Calculated properties

As2TeSeI2 in Pm / r2SCAN+rVV10 / m*_e (∥ layers): 0.24 mₑ / DOS effective mass m_d* of the conduction band: 0.74 mₑ / effective conduction band density of states (300 K): 1.6e+19 per cm³ / CB1–CB2 separation: 0.39 eV / hole effective mass m_h*: 0.88 mₑ / in-plane hole effective mass: 0.67 mₑ
FrCaBiCl6 in P312 / r2SCAN+rVV10 / formation energy relative to the convex hull: 41 meV per atom / calculated density: 3.39 g/cm3 / ΔE_f with SOC: -1.948 eV per atom